DFT results

Q: What does DFT (PBEsol) give for rocksalt HgTe?
A: The cell volume V (Z = 4) is 216.2 Å³.

Task: estimate the PET-OMat-S (machine-learned potential) result for ScInMnMoO6 (R3).
Answer: unit-cell volume (hexagonal axes) 372.1 Å³ and number of atoms in the cell 30

Task: estimate the PET-OMat-S (machine-learned potential) result for Al4AsPSb2 (Fmm2).
Answer: unit cell volume (64 atoms) 1655 Å³

Q: What does PET-OMAD-S (machine-learned potential) give for Y4SnBiS2 (P2/m)?
A: The volume of the conventional unit cell (8 atoms) is 197.6 Å³.

Q: What does revPBE give for Ba6SbB3S12 (P2_1/c) (remark: it relaxed far from the starting structure)?
A: The unit cell volume is 2440 Å³, the number of atoms in the cell is 88 and the volume per atom is 27.73 Å³.

Q: What does r2SCAN meta-GGA give for MgGeP2 (I-42d)?
A: The volume of the unit cell is 353.8 Å³ and the number of formula units Z is 4.

Q: What does EAM (force field) give for Au3Pd2 (I4/mmm)?
A: The volume of the conventional unit cell (10 atoms) is 160.6 Å³.

Task: estimate the N12 result for Sc5AgSe4S4 (Imm2).
Answer: volume of the conventional unit cell (28 atoms) 632.8 Å³ and volume per atom 22.60 Å³

Task: estimate the DFT-LDA result for CeOTe (F-43m).
Answer: cell volume 283.8 Å³, number of atoms in the cell 12 and volume per atom 23.65 Å³

Task: estimate the rigid-ion Morse (force field) result for SrBa4O5 (C2/m).
Answer: unit cell volume 400.0 Å³ and number of formula units Z 2

Task: estimate the r2SCAN+rVV10 result for Tl2InGaTe4 (P4_2/mcm).
Answer: volume of the conventional unit cell 507.4 Å³ and number of formula units Z 2

Q: What does DFT (PBEsol) give for Li3AgSn2O6 (P2_1)?
A: The unit cell volume is 323.4 Å³, the number of atoms in the cell is 24 and the volume per atom is 13.48 Å³.